Computed values

PtSn2TiS8 in No. 10, neutral sulfur-site vacancy (V_{S}) (next to 2 Sn and 1 Ti), 24-atom host supercell, chemical potentials taken from the elemental phases by LDA (remark: doubtful: it includes the strain energy of another functional's geometry) → defect formation enthalpy ΔHf 1.29 eV
Sn2AuNi5 in No. 40, neutral gold-site vacancy (V_{Au}), 48-atom host supercell, chemical potentials taken from the elemental phases by HSE06 (remark: doubtful: it includes the strain energy of another functional's geometry) → defect formation enthalpy ΔHf 0.38 eV
Sr2H3B5O11 in No. 5, neutral oxygen-site vacancy (V_{O}) (site 6 of 6), 42-atom host supercell, chemical potentials taken from the elemental phases by revTPSS (remark: doubtful: it includes the strain energy of another functional's geometry) → defect formation enthalpy ΔHf 5.93 eV
GaTi2C in No. 166, neutral antisite carbon on the gallium sublattice (C_{Ga}), 64-atom host supercell, chemical potentials taken from the elemental phases by r2SCAN+SOC → defect formation enthalpy ΔHf 3.48 eV
ZnSn4MgO6, neutral antisite magnesium on the tin sublattice (Mg_{Sn}) (site 3 of 4) in a sheet, 36-atom host supercell, chemical potentials taken from the elemental phases by r2SCAN → defect formation enthalpy ΔHf -2.31 eV
La6UO12 in R-3, neutral La vacancy, 38-atom cell, from the pure elements by MACE-MPA-0 (machine-learned potential) → defect formation enthalpy ΔHf 12.02 eV
Au2Ca6Si9 in No. 42, neutral calcium-site vacancy (V_{Ca}), calcium-rich environment by r2SCAN → defect formation enthalpy ΔHf 3.57 eV
AlY6Sb2 in No. 189, neutral carbon interstitial defect (C_{i}), 27-atom host supercell, chemical potentials taken from the elemental phases by r2SCAN → defect formation enthalpy ΔHf -0.87 eV